Simulation summary

Formula, Space group, Case, Theory, Result, measured
Si3B4O12, No. 36, -, r2SCAN meta-GGA, V/N 23.7 Å3/atom, -
4H-BaSrMn2O6, -, -, r2SCAN+U, crystal density 5.86 g/cm3; energy above the convex hull of competing phases 3 meV/atom, -
ordered Hf0.5Ti0.5O2, No. 113, -, DFT (PBEsol), average high-frequency dielectric constant 6.153; mean long-wavelength refractive index 2.481; signed birefringence (nε − nω) 0.141, "Hf0.5Ti0.5O2 (orthorhombic, Pbcn): refractive index 2.2 (film, at 550 nm, annealed, XPS Hf:Ti 0.38:0.62)"
Sr2VSi2O8, No. 100, -, PBE+U, unit cell dimension a 8.471 Å; cell length c 5.106 Å, -
BaO, P63/mmc, -, r2SCAN meta-GGA, "conduction-band density of states effective mass 1.41 m_0; lightest principal electron mass 0.58 m_0; maximum directional electron effective mass 0.65 m_0; energy of the next band above the CBM at the same k-point, relative to the CBM 0.98 eV; hole density-of-states effective mass 3.06 m_0; smallest principal effective mass of holes 1.37 m_0", "BaO (phase not stated): electron mass 0.59 m_e (600 K, Hall mobility)"
Sc2AlN3, P-3m1, -, DFT (PBEsol), theoretical smallest direct gap 1.743 eV, -
LiCoNbSe4, No. 160, -, linear response in PBEsol, electron-phonon mass enhancement parameter λ 0.94, -
LiGe2As3, No. 9, "temperature: 300, grain: 50", r2SCAN meta-GGA, κL along c at 300 K (r2SCAN-BTE) 9.47 W/mK; ratio of polycrystalline to single-crystal lattice thermal conductivity for 50 nm grains at 300 K in r2SCAN 37 %, -